{"compound": "ditungsten trinitride (W2N3)", "space_group": "P3_1", "method": "HSE06", "calculated energy gap including spin-orbit interaction [eV]": 0.00}
{"compound": "Mo0.762W0.238S2", "space_group": "P6_3/mmc", "system": "statistically disordered mixed crystal", "method": "HSE06", "calculated energy gap including spin-orbit interaction [eV]": 1.45, "calculated minimum of Ec(k) − Ev(k) over the k-points evaluated [eV]": 2.15, "calculated bandgap bowing coefficient b [eV]": 0.24, "bowing parameter with spin-orbit coupling [eV]": 0.31}
{"compound": "Y6Sb2Te3S", "space_group": "C2/m", "method": "HSE06", "calculated energy gap including spin-orbit interaction [eV]": 0.00}
{"compound": "W4BeB3", "space_group": "Pmm2", "method": "r²SCAN", "calculated energy gap including spin-orbit interaction [eV]": 0.00}
{"compound": "Yb3Ir4Ge13", "space_group": "Pm-3n", "method": "r²SCAN", "calculated energy gap including spin-orbit interaction [eV]": 0.00}
{"compound": "La7Sn3N2", "space_group": "Cmmm", "method": "r²SCAN", "calculated energy gap including spin-orbit interaction [eV]": 0.00}
{"compound": "LuTa3O9", "space_group": "Pmc2_1", "method": "HSE06", "calculated energy gap including spin-orbit interaction [eV]": 4.79}
{"compound": "BiRhTe", "space_group": "Pmn2_1", "method": "r²SCAN", "calculated energy gap including spin-orbit interaction [eV]": 0.00}
{"compound": "Sc2TiIr3", "space_group": "P4/mmm", "method": "r²SCAN", "calculated energy gap including spin-orbit interaction [eV]": 0.00}
{"compound": "Cu16TaP15N32", "space_group": "I-4", "method": "r²SCANh", "calculated energy gap including spin-orbit interaction [eV]": 2.72, "ρ_calc [g/cc]": 5.63, "decomposition energy (negative if stable) [meV per atom]": 22}
{"compound": "U4Tc7Si6", "space_group": "Im-3m", "method": "r²SCAN", "calculated energy gap including spin-orbit interaction [eV]": 0.00}
{"compound": "Li4Sc3NpTe8", "space_group": "R-3m", "method": "r²SCAN+rVV10", "calculated energy gap including spin-orbit interaction [eV]": 0.09}
{"compound": "BaB8C2N6", "space_group": "Pnnm", "method": "HSE06", "calculated energy gap including spin-orbit interaction [eV]": 2.44}
{"compound": "PrSc15In16O48", "space_group": "R3", "method": "r²SCANh", "remark": "4f levels left out", "calculated energy gap including spin-orbit interaction [eV]": 4.62}
{"compound": "Np2Tc3Ge4", "space_group": "P2_1/c", "method": "r²SCAN", "calculated energy gap including spin-orbit interaction [eV]": 0.00}
{"compound": "WIr2Pt", "space_group": "Ama2", "method": "r²SCAN", "calculated energy gap including spin-orbit interaction [eV]": 0.00}
{"compound": "SrMg3Pt2", "space_group": "C2/m", "method": "r²SCAN", "calculated energy gap including spin-orbit interaction [eV]": 0.00}
{"compound": "Li3MgBeAl7Sb4Te8", "space_group": "P1", "method": "HSE06", "calculated energy gap including spin-orbit interaction [eV]": 1.88}
{"compound": "Sc5Te", "space_group": "P4/mmm", "method": "r²SCAN", "calculated energy gap including spin-orbit interaction [eV]": 0.00}
{"compound": "HgIn2Te2", "space_group": "P2_1/m", "method": "HSE06", "calculated energy gap including spin-orbit interaction [eV]": 0.00}
{"compound": "Y5Sn13", "space_group": "Immm", "method": "r²SCAN", "calculated energy gap including spin-orbit interaction [eV]": 0.00}
{"compound": "LaMg2SnN", "space_group": "P4/mmm", "method": "r²SCAN", "calculated energy gap including spin-orbit interaction [eV]": 0.00}
{"compound": "Fe2Co2Pt3", "space_group": "Cmmm", "method": "r²SCAN", "calculated energy gap including spin-orbit interaction [eV]": 0.00}
{"compound": "Sr3PtAu", "space_group": "Cmmm", "method": "r²SCAN", "calculated energy gap including spin-orbit interaction [eV]": 0.00}